According to r²SCAN+rVV10, MoSb3C8N8H20F24 (#1) has a unit-cell volume (Z = 1) of 673.9 Å³ and a volume per atom of 10.53 Å³.